formula  symmetry  method  result
Mn2Ni2AsP  P-4m2  r²SCAN  cell volume 84.36 Å³; number of formula units Z 1
Sn4Ge7Si  P3m1  GFN1-xTB (tight binding)  cell volume (Z = 1) 321.4 Å³
PtCoB2  I-4m2  DFT-LDA  cell volume (16 atoms) 144.1 Å³
TlInPBi  Cc  r²SCAN  cell volume (Z = 4) 521.1 Å³